| Formula | Symmetry | Functional | Result |
|---|---|---|---|
| Sc2MnSi3 | P63/mmc | r²SCAN + spin-orbit coupling | MAE density -0.30 MJ/m³; magnetic anisotropy energy (MAE) -0.17 meV per magnetic atom; spin magnetization 0.09 T |
| La2CrC2 | P42/mnm | r²SCAN + spin-orbit coupling | MAE density 0.37 MJ/m³; magnetic anisotropy energy (MAE) 0.20 meV per magnetic atom; spin magnetization 0.13 T |
| FeIr5 | P2/m | r²SCAN + spin-orbit coupling | MAE density 3.60 MJ/m³; magnetic anisotropy energy (MAE) 1.9 meV per magnetic atom |
| RbSn2VBr8 | P-1 | r²SCAN + spin-orbit coupling | MAE density 0.063 MJ/m³; spin magnetization 0.06 T |
| HfMnB4 | Cmmm | r²SCAN + spin-orbit coupling | MAE density 0.11 MJ/m³; magnetic anisotropy energy (MAE) 0.035 meV per magnetic atom |
| FePd3Pt4 | I4/mmm | r²SCAN + spin-orbit coupling | MAE density 7.43 MJ/m³; magnetic anisotropy energy (MAE) 5.5 meV per magnetic atom; magnetic anisotropy field HK 31 T; dimensionless magnetic hardness (κ) 5.05; theoretical maximum energy product 73 kJ/m³; spin magnetization 0.60 T |
| Fe2Pd8Al | C2/m | r²SCAN + spin-orbit coupling | MAE density 0.60 MJ/m³; magnetic anisotropy energy (MAE) 0.30 meV per magnetic atom; magnetic anisotropy field HK 2.5 T; dimensionless magnetic hardness (κ) 1.45; theoretical maximum energy product 72 kJ/m³; spin magnetization 0.60 T |
| FeNi2Ir | P4/mmm | r²SCAN + spin-orbit coupling | MAE density -1.82 MJ/m³; magnetic anisotropy energy (MAE) -0.18 meV per magnetic atom; spin magnetization 1.30 T |
| Mn3Pd12Si | P4/mmm | r²SCAN + spin-orbit coupling | MAE density -0.26 MJ/m³; magnetic anisotropy energy (MAE) -0.13 meV per magnetic atom; spin magnetization 0.73 T |
| K2MnTiS4 | Fddd | r²SCAN + spin-orbit coupling | MAE density 0.0057 MJ/m³; magnetic anisotropy energy (MAE) 0.0075 meV per magnetic atom |
| VPt2Au | P4/mmm | r²SCAN + spin-orbit coupling | MAE density 2.72 MJ/m³; magnetic anisotropy energy (MAE) 1.0 meV per magnetic atom |
| TiVAu | P4/nmm | r²SCAN + spin-orbit coupling | MAE density -1.54 MJ/m³; magnetic anisotropy energy (MAE) -0.47 meV per magnetic atom |
| WMo2MnB4 | Amm2 | r²SCAN + spin-orbit coupling | MAE density 0.44 MJ/m³; magnetic anisotropy energy (MAE) 0.22 meV per magnetic atom; magnetic anisotropy field HK 3.2 T; dimensionless magnetic hardness (κ) 2.17; theoretical maximum energy product 23 kJ/m³; spin magnetization 0.34 T |
| ThCr2Si2-type BaCo2As2 | - | r²SCAN + spin-orbit coupling | MAE density 1.03 MJ/m³; magnetic anisotropy energy (MAE) 0.32 meV per magnetic atom |
| V6MnRh | Amm2 | r²SCAN + spin-orbit coupling | MAE density 0.043 MJ/m³; magnetic anisotropy energy (MAE) 0.028 meV per magnetic atom |
| ZnFe2Cl8 | C2/m | r²SCAN + spin-orbit coupling | MAE density 0.086 MJ/m³; magnetic anisotropy energy (MAE) 0.075 meV per magnetic atom |
| TiTaCo2 | P4/mmm | r²SCAN + spin-orbit coupling | MAE density -3.80 MJ/m³; magnetic anisotropy energy (MAE) -0.66 meV per magnetic atom; spin magnetization 0.59 T |
| Hf4VSn3 | I4/mcm | r²SCAN + spin-orbit coupling | MAE density 0.81 MJ/m³; magnetic anisotropy energy (MAE) 0.84 meV per magnetic atom |
| MgMn4O8 | R-3m | r²SCAN + spin-orbit coupling | MAE density 0.31 MJ/m³; magnetic anisotropy energy (MAE) 0.071 meV per magnetic atom |
| LaCrAsO | P4/nmm | r²SCAN + spin-orbit coupling | MAE density 0.32 MJ/m³; magnetic anisotropy energy (MAE) 0.15 meV per magnetic atom |
| Rb2Ba2IrO6 | C2/m | r²SCAN + spin-orbit coupling | MAE density 2.08 MJ/m³; magnetic anisotropy energy (MAE) 2.9 meV per magnetic atom |
| ScTi2Nb | P4/mmm | r²SCAN + spin-orbit coupling | MAE density -0.12 MJ/m³; magnetic anisotropy energy (MAE) -0.030 meV per magnetic atom |
| Ca2Ni15Zn2 | R-3m | r²SCAN + spin-orbit coupling | MAE density 1.19 MJ/m³; magnetic anisotropy energy (MAE) 0.12 meV per magnetic atom; magnetic anisotropy field HK 8.5 T; dimensionless magnetic hardness (κ) 3.47; theoretical maximum energy product 25 kJ/m³; spin magnetization 0.35 T |
| Ni5Rh4Zn | C2/m | r²SCAN + spin-orbit coupling | MAE density 1.65 MJ/m³; magnetic anisotropy energy (MAE) 0.14 meV per magnetic atom; magnetic anisotropy field HK 6.3 T; dimensionless magnetic hardness (κ) 2.17; theoretical maximum energy product 87 kJ/m³; spin magnetization 0.66 T |